Computed values

1. Cs2HfGe3O9 (space group P6_3/m): r2SCAN volume 16.7 Å³ per atom
2. Cd2Zn2TeSe3 (space group C2), holes: r²SCAN with spin–orbit coupling highest power factor over relaxation time (with a coefficient of at least 100 microvolt per K, 600 K) 20 ×10¹⁰ W/(m K² s)
3. Co6Ir4Zn2Ga7Al (space group C2/m), (110) surface: PBEsol surface energy 2.20 J/m²
4. Nb9Ni4Ge (space group I4/mcm): r2SCAN interband ε2 (0.5 eV) 122, interband ε2 (0.75 eV) 98, interband ε2 (1 eV) 68, interband ε2 (1.25 eV) 54, interband ε2 (1.5 eV) 40, interband ε2 (2 eV) 30
5. VFe3Co2 (space group C2/m): r2SCAN electrons per atom (filled shells, V 3d) 4.0, band centre from the Fermi level (filled shells, V 3d) -2.47 eV, electrons per atom (filled shells, Fe 3d) 6.7, band centre from the Fermi level (filled shells, Fe 3d) -2.84 eV, electrons per atom (filled shells, Co 3d) 7.7, band centre from the Fermi level (filled shells, Co 3d) -3.00 eV
6. BaSn2I6 (space group R-3m): r²SCAN+rVV10 lowest optical phonon at the zone centre (negative if imaginary) 14.13 cm⁻¹
7. CoAl2Cr3S8 (space group R3m), at T = 600 K: r2SCAN median free path (heat carriers) 57 nm, median speed (heat carriers) 3.6 km/s, median lifetime (heat carriers) 13 ps
8. VRh3 (space group P63/mmc): optB88-vdW computed band gap 0.00 eV
9. In3BiTe2 (space group I4/mmm), Sn replacing In (next to 4 Bi and 2 Te), 1 of 15 replaced: PBEsol density of states within about 0.4 eV of the Fermi level 0.369 states/eV per atom
10. TiV4Si3 (space group I4/mcm): r²SCAN with spin–orbit coupling magnetic anisotropy constant 0.10 MJ/m³, magnetic anisotropy energy 0.017 meV per magnetic atom
11. Sc2FeIr9 (space group P4/mmm): r²SCAN with spin–orbit coupling orbital moments (spins along c, Fe) 0.050 μB
12. BaBi2O4 (space group C2/m): r²SCAN+rVV10 energy above hull 0.0 meV/atom, cohesive energy 4.55 eV/atom, density 7.80 g/cm³, formation energy with spin-orbit coupling -1.774 eV/atom